Simulation summary

We ran r2SCAN+rVV10 on barium uranium sulfide (Ba₄US₆) (space group R-3c, #167) and found that its occupied S 3p band center relative to the valence band maximum is -2.70 eV.

When free holes in CaH₂O₂ (space group C2/c, #15) is calculated with HSE06 + SOC, the highest power factor normalised by the relaxation time at 300 K is 11 ×10¹⁰ W/(m K² s), the highest power factor normalised by the relaxation time at 600 K is 20 ×10¹⁰ W/(m K² s) and the highest power factor normalised by the relaxation time at 900 K is 22 ×10¹⁰ W/(m K² s).

We ran r2SCAN+U and HSE06 on calcium manganese oxide (Ca₃MnO₄) (space group C2/m, #12) and found that its high-frequency dielectric constant ε_∞ is 3.59, its ionic permittivity is 14.9, its refractive index (RI) is 1.90, its birefringence δ is 0.011, its normal-incidence reflectivity from ε_∞ is 0.096 and its electronic polarizability volume is 11.5 Å³ per formula unit.

We ran r2SCAN meta-GGA on intermetallic Sr₂PdPtZn (space group Imm2, #44) and found that its mean Sr Bader volume is 19.8 Å3, its mean Pd Bader volume is 27.2 Å3, its mean Pt Bader volume is 30.9 Å3 and its mean Zn Bader volume is 20.7 Å3.

When C₄SiTiV₂ (space group P3m1, #156) (+2.25% uniaxial strain along [0001]) is calculated with r2SCAN meta-GGA, the lowest optical phonon frequency at Γ (imaginary shown as negative) is 98.96 cm^-1.

When Au₂MgSSe₃Sn (space group Cm, #8) is calculated with BEEF-vdW (remark: doubtful: the gap is so narrow that the bands may be inverted), the hole conductivity effective mass (directional harmonic mean) is 0.722 m_e.

We ran HSE06 hybrid DFT on thallium indium neptunium iodide (Tl₂InNpI₆) (space group R3, #146) and found that its calculated E_g^dir is 2.95 eV.

We ran r2SCAN meta-GGA on manganese iron sulfide (Mn₄FeS₅) (space group C2/m, #12) and found that its calculated band-gap energy is 0.0 eV.

When the interface between amorphous Nb₀.₉Al₀.₁O₂.₄ and 4H-SiC is calculated with r2SCAN with hybrid band edges (remark: a learned potential made the glass), the valence band offset E_v(4H-SiC) − E_v(Nb₀.₉Al₀.₁O₂.₄) is 2.399 eV.

We ran r2SCAN meta-GGA on MnPd4Pt (space group Cmmm) and found that its reflectance at a wavelength of 450 nm is 62 %, its reflectance at a wavelength of 550 nm is 60 %, its reflectance at a wavelength of 633 nm is 66 % and its reflectance at a wavelength of 650 nm is 66 %.

When IrLaNiPSn (space group P4/nmm, #129) is calculated with r2SCAN meta-GGA, the Ni–P nearest-neighbor distance is 2.32 Å, the Ir–Sn nearest-neighbor distance is 2.63 Å and the La–Ni nearest-neighbor distance is 3.07 Å.

We ran r2SCAN meta-GGA on tantalum nitride (TaN₂) (space group C2/m, #12) and found that its density is 10.00 g/cm3, its decomposition energy ΔE_d (compound minus competing phases) is 89 meV/atom and its cohesive energy is 6.89 eV/atom.

When La6PtS5 (space group C2/m) is calculated with r2SCAN+rVV10, the Im ε_inter at ħω = 3 eV is 4.0 and the Im ε_inter at ħω = 5 eV is 5.1.

We ran r2SCAN meta-GGA on CuInSSe (space group Cc, #9) (at 300 K) and found that its phonon thermal conductivity (κ_ph) is 6.6 W/m·K, its phonon thermal conductivity of the isotopically pure crystal is 6.6 W/m·K, its lattice thermal conductivity of a polycrystal with 100 nm grains is 2.5 W/m·K, its phonon thermal diffusivity D_ph is 3.9 mm²/s, its volumetric heat capacity at constant volume is 1.70 MJ/(m³ K) and its C_v-weighted anharmonic phonon linewidth as % of frequency is 3.0.

When LaO₆PdSb (space group P312, #149) is calculated with r2SCAN meta-GGA, the vibrational Helmholtz energy A_vib at 50 K is 68 meV/atom, the vibrational Helmholtz energy A_vib at 100 K is 67 meV/atom, the vibrational Helmholtz energy A_vib at 200 K is 57 meV/atom, the vibrational Helmholtz energy A_vib at 298 K is 41 meV/atom, the vibrational Helmholtz energy A_vib at 600 K is -44 meV/atom and the vibrational Helmholtz energy A_vib at 1000 K is -213 meV/atom.

When sodium lead plutonium chloride (NaPb₂PuCl₈) (space group P2/m, #10) is calculated with r2SCAN+U, the formation energy relative to the convex hull is 37 meV/atom and the density is 4.31 g/cm3.

When ordered Ba₃Sb₀.₅P₁.₅ (space group P2₁/m, #11) is calculated with r2SCAN+rVV10, the number of 5p electrons per barium atom in filled states is 6.0, the occupied Ba 5p band center relative to the valence band maximum is -13.44 eV, the number of 5s electrons per antimony atom in filled states is 1.8, the occupied Sb 5s band center relative to the valence band maximum is -7.79 eV, the number of 5p electrons per antimony atom in filled states is 5.0 and the occupied Sb 5p band center relative to the valence band maximum is -0.98 eV.

When KCeBr5 (space group C2/c) is calculated with r2SCAN+rVV10 shifted to the HSE06 gap, the calculated absorption threshold measured from the band-gap energy is 0.06 eV, the lowest photon energy with direct absorption coefficient α_dir ≥ 10 μm⁻¹ is 2.56 eV, the direct absorption coefficient at 589 nm is 0.00 per μm and the ideal solar cell efficiency for a 0.5 μm thick absorber with direct absorption only is 16.2 %.

We ran r2SCAN+rVV10 on GeSe₂ (space group Fdd2, #43) (at 300 K) and found that its 50% thermal conductivity accumulation frequency is 37 cm^-1 and its 90% thermal conductivity accumulation frequency is 145 cm^-1.

We ran r2SCAN meta-GGA on B₃₂C₁₆La₁₆Pd₃₁Sb (space group I-42m, #121) and found that its magnetic moment is 0.0 μ_B/atom.

We ran r2SCAN meta-GGA on hafnium zirconium titanium nitride (HfZrTiN₂) (space group R3m, #160) and found that its E_form is -1.6 eV/atom.

When calcium manganese titanium oxide (Ca₂MnTiO₆) (space group P2₁/c, #14) is calculated with HSE06 hybrid DFT (remark: without scattering by spins), the HSE06 lattice thermal conductivity in the a direction at 300 K from the phonon BTE is 6.41 W/m·K, the HSE06 phonon thermal conductivity in the b direction at 300 K from Boltzmann transport theory is 6.26 W/m·K, the phonon thermal conductivity along c at 300 K from Boltzmann transport calculations with the HSE06 hybrid functional is 6.62 W/m·K, the κ_L,avg (300 K, isotopically pure, BTE, HSE06) is 6.53 W/m·K and the BTE-calculated κ_latt in the direction of easiest heat flow at 300 K (DFT-HSE06) is 6.84 W/m·K.

We ran r2SCAN+rVV10 on thallium nickel uranium telluride (TlNiUTe₃) (space group Cmcm, #63) and found that its density of states at the Fermi energy including spin-orbit interaction is 0.40 per eV per atom.

When thorium palladium germanide (ThPd₂Ge₂) (space group I4/mmm, #139) is calculated with r2SCAN meta-GGA, the Drude plasma frequency in the a direction is 4.4 eV and the c-axis plasma frequency is 6.2 eV.

When intermetallic FeCoNi₂ (11-20) (space group P-3m1, #164) (6.2 Å film) is calculated with HSE06 hybrid DFT, the maximum local spin moment is 3.463 μB.

We ran r2SCAN meta-GGA on MnPd3 (space group I4/mmm) and found that its magnetic moment is 0.0 μ_B/atom.

When negative charge carriers (e⁻) in CuIn₂PS₂ (space group I-4m2, #119) is calculated with HSE06 + SOC, the S (600 K, doping 1e+18 cm⁻³) is -322 μV K⁻¹, the S (600 K, doping 1e+19 cm⁻³) is -147 μV K⁻¹ and the S (600 K, doping 1e+20 cm⁻³) is -47 μV K⁻¹.

When intermetallic Rh₃PdPt₄ (space group I4/mmm, #139) is calculated with r2SCAN meta-GGA, the maximum ρλ over the transport axes is 7.35 ×10⁻¹⁶ Ω m² and the spin polarization of the current is -4 %.

We ran r2SCAN+U on rubidium chromium fluoride (RbCrF₅) (space group Pmc2₁, #26) and found that its maximum integrated spin magnetization within an atomic sphere is 1.59 μB, its average spin splitting in the highest 1 eV of occupied states is 0.000 eV, its avg. spin splitting (CBM to CBM + 1 eV) is 0.00 eV and its stabilization energy of the best altermagnetic state over the best competing magnetic state is 0.0 meV per magnetic atom.

When Am₂Be₂GeO₇ (space group P-42₁m, #113) is calculated with r2SCAN meta-GGA, the magnetic moment is 1.0 μ_B/atom.

When the neutral As_In defect (next to 3 As and 1 Sb) in ordered InAs₀.₈₇₅Sb₀.₁₂₅ (space group P-4m2, #115) (32-atom cell, from the pure elements) is calculated with r2SCAN meta-GGA, the defect formation energy is 1.9 eV.

We ran r2SCAN meta-GGA on MgPtCuZn (space group F-43m) and found that its real part of the dielectric function at 633 nm is -14 and its ε″(633 nm) is 4.0.